{"formula": "Li2TiWO6", "sg": "Pc, #7", "xc": "r²SCAN", "total magnetic moment per atom [Bohr magnetons per atom]": 0.00}
{"formula": "Sc3Pt4Si4", "sg": "Immm", "xc": "GGA-PBEsol", "total magnetic moment per atom [Bohr magnetons per atom]": 0.00}
{"formula": "LaZn2Si2", "sg": "I4/mmm, #139", "xc": "GGA-PBEsol", "total magnetic moment per atom [Bohr magnetons per atom]": 0.00}
{"formula": "Ta7Ru6B8", "sg": "P6/m", "xc": "r²SCAN", "total magnetic moment per atom [Bohr magnetons per atom]": 0.00}
{"formula": "cesium strontium chloride", "sg": "Im-3, #204", "xc": "r²SCAN", "total magnetic moment per atom [Bohr magnetons per atom]": 0.00}
{"formula": "K2LiRhH6", "sg": "P-3m1, #164", "xc": "r2SCAN+rVV10", "total magnetic moment per atom [Bohr magnetons per atom]": 0.00}
{"formula": "Yb2SiO4", "sg": "C2/m, #12", "xc": "r²SCAN", "total magnetic moment per atom [Bohr magnetons per atom]": 0.00}
{"formula": "HfZrO2", "sg": "P-6, #174", "xc": "r²SCAN", "total magnetic moment per atom [Bohr magnetons per atom]": 0.00}
{"formula": "Cs3Zn4Sb5O18", "sg": "C2, #5", "xc": "r2SCAN+rVV10", "total magnetic moment per atom [Bohr magnetons per atom]": 0.00}
{"formula": "BaMnO2", "sg": "I-42d, #122", "xc": "r2SCAN+U", "total magnetic moment per atom [Bohr magnetons per atom]": 0.00}
{"formula": "Sr2NiCrO5", "sg": "Ima2, #46", "xc": "r2SCAN+U", "total magnetic moment per atom [Bohr magnetons per atom]": 0.00}
{"formula": "Ra2VSi2O7Br", "sg": "P4bm, #100", "xc": "r2SCAN+U", "total magnetic moment per atom [Bohr magnetons per atom]": 0.00}
{"formula": "L21 YCu2In", "xc": "r²SCAN", "total magnetic moment per atom [Bohr magnetons per atom]": 0.00}
{"formula": "RbMn2CrO6", "sg": "C2/m", "xc": "r²SCAN", "total magnetic moment per atom [Bohr magnetons per atom]": 0.00}
{"formula": "TiNbN2", "sg": "R-3m, #166", "xc": "r²SCAN", "total magnetic moment per atom [Bohr magnetons per atom]": 0.00}
{"formula": "LaTeCl", "sg": "P4/nmm", "xc": "r2SCAN+rVV10", "total magnetic moment per atom [Bohr magnetons per atom]": 0.00}
{"formula": "CsMnPO4", "sg": "P-3", "xc": "r²SCAN", "total magnetic moment per atom [Bohr magnetons per atom]": 0.00}
{"formula": "Li2Hg3PbBi4", "sg": "P4/mmm", "xc": "r2SCAN+rVV10", "total magnetic moment per atom [Bohr magnetons per atom]": 0.00}
{"formula": "Sr2Ni3F12", "sg": "R-3, #148", "xc": "r2SCAN+U", "remark": "the magnetic order is undecided", "total magnetic moment per atom [Bohr magnetons per atom]": 0.24}
{"formula": "NaAl2", "sg": "Imma, #74", "xc": "r²SCAN", "total magnetic moment per atom [Bohr magnetons per atom]": 0.00}
{"formula": "LiC8", "sg": "P-3m1, #164", "xc": "r2SCAN+rVV10", "total magnetic moment per atom [Bohr magnetons per atom]": 0.00}
{"formula": "Ti6InTe", "sg": "Pm-3", "xc": "GGA-PBE", "total magnetic moment per atom [Bohr magnetons per atom]": 0.00}
{"formula": "Li2MoF5", "sg": "I4/m, #87", "xc": "r2SCAN+U", "total magnetic moment per atom [Bohr magnetons per atom]": 0.00}
{"formula": "CsRb2(BH4)3", "sg": "Imm2, #44", "xc": "PBE0", "total magnetic moment per atom [Bohr magnetons per atom]": 0.00}
{"formula": "LiTbMgCd4", "sg": "I-4m2, #119", "xc": "r²SCAN", "remark": "4f moments left out", "total magnetic moment per atom [Bohr magnetons per atom]": 0.00}
{"formula": "Na3H2(BH4)", "sg": "Cc, #9", "xc": "r²SCAN", "total magnetic moment per atom [Bohr magnetons per atom]": 0.00}
{"formula": "MnAuTe4", "sg": "P2/m", "xc": "r²SCAN", "total magnetic moment per atom [Bohr magnetons per atom]": 0.67}
{"formula": "KTlSe2", "sg": "I-42d, #122", "xc": "r²SCAN", "total magnetic moment per atom [Bohr magnetons per atom]": 0.00}
{"formula": "mercury(II) fluoride", "sg": "P6_3/mmc, #194", "xc": "r²SCAN", "total magnetic moment per atom [Bohr magnetons per atom]": 0.00}
{"formula": "LiScHfO4", "sg": "P2/m, #10", "xc": "HSE", "total magnetic moment per atom [Bohr magnetons per atom]": 0.00}
{"formula": "TaIrSi", "sg": "Pnma, #62", "xc": "r²SCAN", "total magnetic moment per atom [Bohr magnetons per atom]": 0.00}
{"formula": "Sc3SbTe3", "sg": "Amm2", "xc": "r²SCAN", "total magnetic moment per atom [Bohr magnetons per atom]": 0.00}